First-principles data

Compound & Symmetry & Functional & Remark & Result \\
\hline
BiPbTe3 & P-31m, no. 162 & r2SCAN & doubtful: it includes the strain energy of another functional's geometry & E_f -0.1 eV per atom \\
Ba5OS4 & R-3m, no. 166 & r2SCAN & - & modulus of rigidity (G) 23 GPa; Young's modulus of elasticity 58 GPa \\